crystal; symmetry; system; method; me* [m₀]
Cd3Na2O4; C2/m; -; DFT-r2SCAN; 0.26
AuGe12Si16P3; P1; -; DFT-r2SCAN; 0.33
K3Rb3Te2SSe3; R3; -; SOGGA11; 0.58
CdLaPS; R-3m; shear strain of +5.4% between the [0001] and [1-100] directions; DFT-r2SCAN; 0.22